Calculated properties

Calculations on Mg2CoAg (space group P4/mmm) with PET-OMAD-S (machine-learned potential) yield a lowest zone-centre optic mode frequency (negative when imaginary) of 118.2 cm^-1, a direction-averaged CLTE at 300 K of 19.19 ppm/K, a Grüneisen parameter at 300 K of 1.855, a C_p at 300 K of 95.04 J/(mol K) and an entropy at 298.15 K of 126.84 J/(mol K). With r2SCAN, quasi-harmonic to first order, at constant pressure, with the electrons' part, if any, we obtain for Sc2GeO5 (space group C2/c) a C_p(300 K) from r2SCAN of 147.2 J/(mol K). With r2SCAN, quasi-harmonic to first order, at constant pressure, with the electrons' part, if any, we obtain for Pm2Ag (space group P4/mmm) a C_p(300 K) from r2SCAN of 77.1 J/(mol K). With DFT-r2SCAN, we obtain for hexagonal divanadium nitride (V2N) a constant-volume heat capacity at 50 K of 3.6 J/(mol K), a constant-volume heat capacity at 100 K of 19.2 J/(mol K), a constant-volume heat capacity at 200 K of 43.2 J/(mol K), a constant-volume heat capacity at 298 K of 55.8 J/(mol K), a constant-volume heat capacity at 600 K of 69.0 J/(mol K) and a constant-volume heat capacity at 1000 K of 72.6 J/(mol K).